PET-MAD-S 1.6 (machine-learned potential) run on Ta4AlSi (space group I422) finished: E_form = -0.44 eV per atom
SOGGA11 run on InAl2B2N5 (space group Imm2), +3% uniaxial strain along [001] finished: average volume per atom = 9.2 Å^3/atom
r2SCAN with HSE06 band edges run on SnTiBa2O6 (space group Fm-3m), tin-on-titanium antisite defect, at the chemical potential limit most favorable to the defect finished: midgap formation energy = 0.15 eV
r²SCAN run on AgPd4Sr2Ge3 (space group P-4m2) finished: 4d orbital population per Pd atom (occupied states) = 9.4, band center ε_4d − EF of occupied Pd states = -3.31 eV, 4d orbital population per Ag atom (occupied states) = 9.9, band center ε_4d − EF of occupied Ag states = -4.86 eV, 4s orbital population per Ge atom (occupied states) = 1.6, band center ε_4s − EF of occupied Ge states = -8.74 eV
r2SCAN+rVV10 with HSE06 band edges run on CdCu2SiTe2Se2 (space group Fmm2), nickel substitutional on copper finished: (+/0) thermodynamic transition level above the valence band edge = 0.49 eV, (+/0) thermodynamic transition level below the conduction band edge = 0.69 eV
HSE06 + spin-orbit coupling run on InBa2SbS5 (space group Cmc21), electrons finished: thermopower at room temperature for a doping level of 1e+18 cm⁻³ = -558 uV/K, thermopower at room temperature for a doping level of 1e+19 cm⁻³ = -361 uV/K, thermopower at room temperature for a doping level of 1e+20 cm⁻³ = -175 uV/K, thermopower at room temperature for a doping level of 1e+21 cm⁻³ = -29 uV/K
DD-r2SCANH run on ZnKRbS (space group F-43m) finished: calculated lowest direct bandgap = 3.139 eV
r2SCAN+rVV10 with HSE06 band edges run on Ba3P2Se8 (space group P21/c), promethium substitutional on barium, atomic position 4e: 0.08, 0.01, 0.15 (remark: further charges may be stable; 4f levels left out) finished: (+/−) thermodynamic transition level above the valence band edge = 1.74 eV, (+/−) thermodynamic transition level below the conduction band edge = 0.29 eV
r²SCAN run on InSc3O (space group Pm-3m) finished: E_form = -1.64 eV per atom
r2SCAN+rVV10 run on PtAg2TlCl8 (space group P-1) finished: DOS at EF with SOC = 0.26 per eV per atom
r²SCAN run on AlPd5Te (space group P4/mmm) finished: reflectivity at 450 nm = 58 %, reflectivity at 550 nm = 64 %, reflectivity at 633 nm = 67 %, reflectivity at 650 nm = 68 %
r²SCAN run on CoTa5 (space group C2/m) finished: DOS at EF with SOC = 0.69 per eV per atom, spin-orbit-corrected cohesive energy E_coh = 7.07 eV per atom
r2SCAN+U run on Mo(PO4)F (space group C2/m), at 300 K finished: wavenumber below which vibrational modes carry 50% of the heat current = 77 cm⁻¹, wavenumber below which vibrational modes carry 90% of the heat current = 203 cm⁻¹
r²SCAN run on Pt2EuNaP2 (space group P63/mmc) finished: DOS at EF with SOC = 0.88 per eV per atom
r²SCAN run on Ga2In5Mg12 (space group C2/m) finished: mean Bader effective charge QB of Mg = 1.24 e, mean Bader effective charge QB of In = -1.82 e, mean Bader effective charge QB of Ga = -2.88 e
r²SCAN run on Ba2LaBiO6 (space group P21/c) finished: compression modulus = 115 GPa
r²SCAN run on OsLiO2F2 (space group P21/c) finished: modulus of the Os atomic spin moment with SO coupling = 0.87 Bohr magnetons
PET-OMAD-S (machine-learned potential) run on Zn2Si2SbPAs2 (space group C2) finished: VRH shear modulus G = 40.30 GPa, aggregate Young's modulus Y (VRH) = 101.4 GPa, Poisson's ratio (Hill) = 0.258, vL (polycrystal) = 5.163 km s⁻¹, vt (polycrystal) = 2.948 km s⁻¹, Debye characteristic temperature from elastic data = 348.5 K
WC run on Al3Co2Cu (space group P4/mmm), lattice fixed to that of AgCo2Al3 finished: calculated band-gap energy = 0.00 eV
HSE06 on a learned potential's paths run on Li2O (space group Fm-3m), lithium vacancy (V_Li) diffusion, ion charge: 1, path: the easiest finished: barrier height for migration = 0.27 eV
r²SCAN run on InRh2NiC (space group P4/mmm) (remark: metallic, and in good metals electrons carry most of the heat) finished: Pugh ratio (K/G) = 3.51, longitudinal sound velocity = 5.53 km s⁻¹, transverse wave speed cT = 2.51 km s⁻¹, mean acoustic wave velocity = 2.83 km s⁻¹, Debye temperature TD = 360 K, minimum phonon thermal conductivity = 1.1 W/m·K
r²SCAN run on B19 IrW finished: spin polarization P of the electric current (P < 0 for minority spin) = 0.00 %, ωp,min over all directions = 6.26 eV, ħω_p (largest principal component) = 7.01 eV, product of bulk resistivity and electron mean free path = 7.7 10⁻¹⁶ Ω m², best-axis ρλ product = 6.8 10⁻¹⁶ Ω m², ρλ along the worst axis = 9.1 10⁻¹⁶ Ω m²
r2SCAN+rVV10 run on PtRhTe3 (space group R-3m) finished: calculated band-gap energy = 0.00 eV
PBEsol run on Li2RbTlTeSe (space group Pm), biaxial ε∥ = +1.5%, (001) plane finished: average volume per atom = 27.9 Å^3/atom